DFT results

formula	symmetry	functional	remark	result
LiZrCoPb	No. 93	r²SCAN	-	unit cell volume 269.7 Å³; number of atoms in the cell 16
Sr5S4Te	No. 87	BEEF-vdW	-	unit cell volume 607.7 Å³; number of formula units Z 2; volume per atom 30.39 Å³
BeBO2F	No. 33	r²SCAN	-	unit cell volume (20 atoms) 168.8 Å³
IrNiCuAl3	No. 63	SevenNet-0 (machine-learned potential)	-	cell volume V 324.2 Å³; number of formula units Z 4
cobalt monogermanide	No. 221	LDA	-	volume of the unit cell (2 atoms) 23.10 Å³; volume per atom 11.55 Å³
Lu4Hf3O12	No. 2	r²SCAN	-	unit-cell volume 240.0 Å³; number of atoms in the cell 19
Ag8MnAl7Te16	I-4	HSEsol	-	unit cell volume 1911 Å³; number of atoms in the cell 64
Li2MgHfZrN4	No. 160	r²SCAN	-	conventional cell volume (hexagonal axes, Z = 6) 571.9 Å³
magnesium oxide	No. 166	MACE-MPA-0 (machine-learned potential)	-	cell volume V (hexagonal axes) 466.1 Å³; number of atoms in the cell 48; volume per atom 9.710 Å³
lithium barium orthosilicate	No. 121	PBEsol	-	unit cell volume (16 atoms) 194.8 Å³
NbIr	No. 11	SevenNet-l3i5 (machine-learned potential)	doubtful: it relaxed to a cell whose proportions differ from the given one's by over 8%	cell volume 65.73 Å³; number of atoms in the cell 4
ScPb	No. 63	HSE06	-	conventional cell volume (Z = 4) 200.6 Å³; volume per atom 25.07 Å³